orthorhombic TlBa2YO5 (thallium barium yttrium oxide) [Cmc2_1] by DFT-r2SCAN => computed least direct gap 1.54 eV, computed band gap with spin-orbit coupling 1.54 eV
monoclinic Li4OsTcO6 (lithium osmium technetium oxide) [C2] by DFT-HSE06 => computed least direct gap 1.94 eV
rhombohedral Rb3TaPo3Se [R3m] by DFT-HSE06 => computed least direct gap 1.80 eV, computed band gap with spin-orbit coupling 1.39 eV, computed least direct gap with spin-orbit coupling 1.39 eV
monoclinic NiMnSc2O6 (nickel manganese scandium oxide) [P2_1/c] by GW (G₀W₀@r²SCAN) => computed least direct gap 2.99 eV, computed band gap with spin-orbit coupling 2.82 eV, distance between the two spins' valence tops 0.21 eV, distance between the two spins' conduction bottoms 0.05 eV, quasiparticle weight at valence top 0.71, quasiparticle weight at conduction bottom 0.71
CsPbTbCl6 [P312] by DFT-HSE06 (remark: 4f levels left out) => computed least direct gap 5.63 eV
tetragonal Ga4SnSb2Se [I-4] by DFT-HSE06 => computed least direct gap 0.42 eV, computed band gap with spin-orbit coupling 0.22 eV, density 5.33 g/cm³, energy above competing phases 56 meV/atom
trigonal CaMgPuO6 (calcium magnesium plutonium oxide) [P-31c] by DFT-HSE06 => computed least direct gap 2.26 eV, computed band gap with spin-orbit coupling 1.85 eV, computed least direct gap with spin-orbit coupling 1.85 eV
monoclinic Ga4SiO8 [C2/m] by DFT-HSE06 => computed least direct gap 4.62 eV